DFT results

With r2SCAN, we obtain for Au2IrLa4Rh (P2/m) an electronic DOS at the Fermi energy of 0.46 per eV per atom.
With r2SCAN, we obtain for As4CoPdSr2 (Amm2) an electronic DOS at the Fermi energy of 0.33 per eV per atom.
With r²SCAN+rVV10, we obtain for Hg2Sb4Sr3 (C2/m) an electronic DOS at the Fermi energy of 0.13 per eV per atom.
Calculations on ScPtZnIn (F-43m) with r2SCAN yield an electronic DOS at the Fermi energy of 0.42 per eV per atom.
With r2SCAN, we obtain for Al3CuZr2 (R-3m) an electronic DOS at the Fermi energy of 0.52 per eV per atom.
With r2SCAN, we obtain for GaIr5Ti6 (C2/m) an electronic DOS at the Fermi energy of 0.25 per eV per atom.
Calculations on Se2SnTa (C2) with r2SCAN yield an electronic DOS at the Fermi energy of 0.35 per eV per atom.
With r2SCAN, we obtain for Au4Mg (Imma) an electronic DOS at the Fermi energy of 0.28 per eV per atom.
Calculations on ordered Zr0.25Ti0.75Au (P4mm) with r2SCAN yield an electronic DOS at the Fermi energy of 0.51 per eV per atom.
With r2SCAN, we obtain for Ta3Nb3Rh2 (R32) an electronic DOS at the Fermi energy of 0.45 per eV per atom.
With r2SCAN, we obtain for Ga2Rh3Ti (P4/mmm) an electronic DOS at the Fermi energy of 0.45 per eV per atom.
Calculations on Ge2La3Pt4 (C2/m) with r2SCAN yield an electronic DOS at the Fermi energy of 0.57 per eV per atom.